{"compound": "Sr3Mg6In5", "space_group": "Immm", "method": "r2SCAN", "absorptive part of the interband relative permittivity at 0.5 eV": 43, "absorptive part of the interband relative permittivity at 0.75 eV": 29, "absorptive part of the interband relative permittivity at 1 eV": 30, "absorptive part of the interband relative permittivity at 1.25 eV": 32, "absorptive part of the interband relative permittivity at 1.5 eV": 37, "absorptive part of the interband relative permittivity at 2 eV": 28}
{"compound": "(001) La6Co13Sn surface", "space_group": "I4/mcm", "system": "terminated by 2 La over La", "method": "r2SCAN", "electron work function [eV]": 2.57}
{"compound": "CaCo3Pd4O12", "space_group": "Im-3", "method": "r2SCAN+U", "net spin moment [Bohr magnetons per atom]": 0.00}
{"compound": "Rh4SiAs3", "space_group": "Pm", "method": "r2SCAN", "g(EF) [per eV per atom]": 0.36}